DFT results

| crystal | space group | case | theory | remark | result |
|---|---|---|---|---|---|
| Al2SeO6 | Pnnm | n-type conduction | r2SCAN + spin-orbit coupling | - | Seebeck coefficient at 600 K (doping 1e+18 per cm³) -585 μV/K; Seebeck coefficient at 600 K (doping 1e+19 per cm³) -390 μV/K; Seebeck coefficient at 600 K (doping 1e+20 per cm³) -217 μV/K; Seebeck coefficient at 600 K (doping 1e+21 per cm³) -126 μV/K |
| beta-SrSi2 | I41/amd | electrons | HSE06 + spin-orbit coupling | - | Seebeck coefficient at 600 K (doping 1e+18 per cm³) -3 μV/K; Seebeck coefficient at 600 K (doping 1e+19 per cm³) -3 μV/K; Seebeck coefficient at 600 K (doping 1e+20 per cm³) -3 μV/K; Seebeck coefficient at 600 K (doping 1e+21 per cm³) -3 μV/K |
| kyawthuite (BiSbO4) | - | n-type conduction | HSE06 + spin-orbit coupling | - | Seebeck coefficient at 600 K (doping 1e+18 per cm³) -596 μV/K; Seebeck coefficient at 600 K (doping 1e+19 per cm³) -398 μV/K; Seebeck coefficient at 600 K (doping 1e+20 per cm³) -205 μV/K; Seebeck coefficient at 600 K (doping 1e+21 per cm³) -58 μV/K |
| Al2CO | R-3m | holes | HSE06 + spin-orbit coupling | - | Seebeck coefficient at 600 K (doping 1e+18 per cm³) 669 μV/K; Seebeck coefficient at 600 K (doping 1e+19 per cm³) 471 μV/K; Seebeck coefficient at 600 K (doping 1e+20 per cm³) 272 μV/K; Seebeck coefficient at 600 K (doping 1e+21 per cm³) 81 μV/K |
| anti-CdCl2-type Cs2O | - | p-type carriers | r2SCAN + spin-orbit coupling | - | Seebeck coefficient at 600 K (doping 1e+18 per cm³) 818 μV/K; Seebeck coefficient at 600 K (doping 1e+19 per cm³) 620 μV/K; Seebeck coefficient at 600 K (doping 1e+20 per cm³) 422 μV/K; Seebeck coefficient at 600 K (doping 1e+21 per cm³) 231 μV/K |
| YBi2O4Cl | P4/mmm | p-type carriers | r2SCAN + spin-orbit coupling | - | Seebeck coefficient at 600 K (doping 1e+18 per cm³) 687 μV/K; Seebeck coefficient at 600 K (doping 1e+19 per cm³) 489 μV/K; Seebeck coefficient at 600 K (doping 1e+20 per cm³) 296 μV/K; Seebeck coefficient at 600 K (doping 1e+21 per cm³) 138 μV/K |
| Na2(NH3)2B12H12 | P-3m1 | n-type conduction | HSE06 + spin-orbit coupling | - | Seebeck coefficient at 600 K (doping 1e+18 per cm³) -491 μV/K; Seebeck coefficient at 600 K (doping 1e+19 per cm³) -295 μV/K; Seebeck coefficient at 600 K (doping 1e+20 per cm³) -122 μV/K |
| Cu3NbTe3S | R3m | p-type carriers | r2SCAN + spin-orbit coupling | The undoped crystal's own electrons and holes change the coefficient by 10 μV/K or more up to 10¹⁸ per cm³ at 900 K, and the second set's often at heavier doping and lower temperature too. Those values hang on the gap, and on giving electrons and holes the same relaxation time. r2SCAN usually makes a gap too narrow. HSE06 gives these bands a gap of 1.39 eV | Seebeck coefficient at 600 K (doping 1e+18 per cm³) 485 μV/K; Seebeck coefficient at 600 K (doping 1e+19 per cm³) 291 μV/K; Seebeck coefficient at 600 K (doping 1e+20 per cm³) 133 μV/K; Seebeck coefficient at 600 K (doping 1e+21 per cm³) 87 μV/K |
| N2H9InP2O8 | Fdd2 | p-type carriers | HSE06 + spin-orbit coupling | The holes are so heavy that they may hop rather than move in bands, which the calculation assumes | Seebeck coefficient at 600 K (doping 1e+18 per cm³) 816 μV/K; Seebeck coefficient at 600 K (doping 1e+19 per cm³) 618 μV/K; Seebeck coefficient at 600 K (doping 1e+20 per cm³) 419 μV/K; Seebeck coefficient at 600 K (doping 1e+21 per cm³) 217 μV/K |
| TaO(PO4) | P4/n | p-type carriers | r2SCAN + spin-orbit coupling | - | Seebeck coefficient at 600 K (doping 1e+18 per cm³) 813 μV/K; Seebeck coefficient at 600 K (doping 1e+19 per cm³) 614 μV/K; Seebeck coefficient at 600 K (doping 1e+20 per cm³) 416 μV/K; Seebeck coefficient at 600 K (doping 1e+21 per cm³) 222 μV/K |
| GeAsTe3 | P-31m | n-type conduction | HSE06 + spin-orbit coupling | - | Seebeck coefficient at 600 K (doping 1e+18 per cm³) -378 μV/K; Seebeck coefficient at 600 K (doping 1e+19 per cm³) -225 μV/K; Seebeck coefficient at 600 K (doping 1e+20 per cm³) -125 μV/K |
| BaAl2Te4 | P4/nbm | electrons | HSE06 + spin-orbit coupling | - | Seebeck coefficient at 600 K (doping 1e+18 per cm³) -440 μV/K; Seebeck coefficient at 600 K (doping 1e+19 per cm³) -250 μV/K; Seebeck coefficient at 600 K (doping 1e+20 per cm³) -109 μV/K |